First-principles data

[HSEsol] AlCu2BSe4 (I-4), +3% [001] uniaxial strain: lowest zone-center optical phonon frequency (negative if imaginary) = 72.18 cm^-1
[r2SCAN] Cu2BS3 (Cmc2_1), (100) surface plane: specific surface energy = 0.39 J m-2
[r2SCAN] TiTa2SiC4 (P3m1), under biaxial strain of +2% in the (10-10) plane: volume = 13.2 Å3/atom
[r2SCAN] Ba4Zn3In (I4/mmm): Ba-5d N(EF) per eV per Ba atom = 0.77, Zn-3d N(EF) per eV per Zn atom = 0.004, In-5s N(EF) per eV per In atom = 0.047, In-5p N(EF) per eV per In atom = 1.15
[r2SCAN+U+rVV10] Cr3TeI6Cl (P3m1): electron density-of-states effective mass = 4.4 m0, effective density of states in the conduction band at 300 K = 2.3e+20 cm^-3, ΔE to next CB (same spin) = 0.18 eV, mh* = 1.6 m0, m*_DOS,h = 5.5 m0, effective density of states in the valence band at 300 K = 3.3e+20 cm^-3
[r2SCAN+rVV10] ZnBeTe2 (I-42d), (101) surface, ending in half a plane of Zn over Te, from the bulk band edges: surface ionization potential (IP) = 5.39 eV
[BLYP] Ga2CuLiSe4 (I-42m) (remark: doubtful: it includes the strain energy of another functional's geometry): heat of formation = -0.71 eV atom⁻¹
[r2SCAN] zinc(II) selenide (ZnSe) (Fm-3m), (110) surface plane, terminated by ZnSe over ZnSe: WF = 5.11 eV; vs measured: ZnSe (F-43m): work function 4.84 eV